Computed values

With TASK, we obtain for SnBaO2 (Cc, #9) a calculated excess of the least direct gap over the band gap in TASK of 0.00 eV.
Calculations on Ni5MgSc (P3m1, #156) with r²SCAN (remark: the magnetic order is undecided) yield a largest atomic moment of 0.72 μB, a magnetisation of 0.10 T, a size of the spin polarisation at Fermi level of 20 % and a lead of parallel spins over the best other order of 0.0 meV per magnetic atom.